Computed values

r2SCAN+rVV10 gives C8H9BCuF6N4 in P4/nbm a Weiss constant θ of -13 K.
r²SCAN gives monoclinic Mn3Hf2Si in C2/m, monoclinic a Weiss constant θ of -1290 K.
r2SCAN+rVV10 predicts that rhombohedral GdFrSe2 in R-3m, rhombohedral has a Weiss constant θ of -11 K.
r²SCAN gives monoclinic NiV3P4 in Pm, monoclinic a Weiss constant θ of -156 K.
r2SCAN+U predicts that monoclinic Rh3CuSr2O8 in Cm, monoclinic has a Weiss constant θ of 37 K.
r2SCAN+U predicts that monoclinic CoNa4TeO6 in P2/c, monoclinic has a Weiss constant θ of 4.5 K.
r2SCAN+U gives monoclinic NiSrP2O7 in P21/c, monoclinic a Weiss constant θ of -3.0 K.
r2SCAN+U gives monoclinic V2Y5O12 in C2/m, monoclinic a Weiss constant θ of 607 K.
r2SCAN+U gives orthorhombic CrBaCsF6 in Imma, orthorhombic a Weiss constant θ of 0.76 K.
r²SCAN gives tetragonal RuSrO4 in I41/amd, tetragonal a Weiss constant θ of -87 K.
r²SCAN gives Ca7RhN6 in Ibam a Weiss constant θ of -279 K.
r²SCAN gives hexagonal AuV4C2Sb in P-6m2, hexagonal a Weiss constant θ of 90 K.